formula; functional; remark; result
amorphous C48N23Si21H8 at 2.796 g/cm³; r²SCAN+rVV10; a learned potential made the glass; "elastic modulus (E) 275.789 GPa; average number of nearest neighbors per atom 3.324; mean bond distance 1.617 Å; E_form -0.156 eV/atom; pressure (−Tr(σ)/3) 7.350 GPa"
a-Si₄₄H₃₃N₂₃ (density 2.154 g/cm³); r²SCAN+rVV10; a learned potential made the glass; "elastic modulus (E) 89.976 GPa; average number of nearest neighbors per atom 3.630; mean bond distance 1.967 Å; E_form -0.342 eV/atom; pressure (−Tr(σ)/3) 1.105 GPa"
amorphous Si95H5 at 2.404 g/cm³; r²SCAN+rVV10; a learned potential made the glass; "elastic modulus (E) 118.776 GPa; mean bond distance 2.336 Å; E_form 0.265 eV/atom; pressure (−Tr(σ)/3) 3.342 GPa"